r2SCAN+rVV10 run on Bi3O2S3 in I4/mmm finished: total magnetic moment = 0.00 μB/formula unit
r²SCAN run on AgZn5 in Cmmm finished: total magnetic moment = 0.00 μB per formula unit
r2SCAN+rVV10 run on vacancy-ordered double perovskite Cs2TeBr6 finished: magnetic moment = 0.00 μB/formula unit
r2SCAN+rVV10 run on matlockite-type EuBrF (remark: the magnetic order is undecided) finished: total magnetic moment = 7.00 μB per formula unit
HSE06 run on NaGe2N3 in Cmc21 finished: total magnetic moment = 0.00 μB per formula unit
r2SCAN+rVV10 run on Nb5V7O30 in P2 finished: total spin moment per formula unit = 0.00 μB
r²SCAN run on CsPt2P2 in I4/mmm finished: net magnetic moment = 0.00 μB per formula unit
r2SCAN+rVV10 run on Sc2ZrAs2Se2 in C2/m finished: net magnetic moment = 0.00 μB/formula unit
r²SCAN run on Ni2AlP2 in I4/mmm finished: total magnetization per formula unit = 0.00 Bohr magnetons
r²SCAN run on Sr4Ru2MoO12 in R-3 finished: magnetic moment per formula unit = 0.00 μB
PBE run on cubic double perovskite La2CoMnO6 in Fm-3m finished: magnetic moment = 6.0 μB/formula unit
r2SCAN+rVV10 run on CsZnBi in P-6m2 finished: magnetic moment = 0.00 μB/formula unit
r2SCAN+rVV10 run on K4SCl2 in R-3m finished: magnetic moment = 0.00 μB per formula unit
MN15-L run on MoPt2Co in Cmcm (remark: other calculations of this phase find no net moment) finished: net moment = 1.67 μB/formula unit
r²SCAN run on Hf5Ga3 in I4/mcm finished: total spin moment = 2.90 μB per formula unit
LAK run on FeCoPtNi in Pmmm finished: total magnetic moment = 6.00 μB per formula unit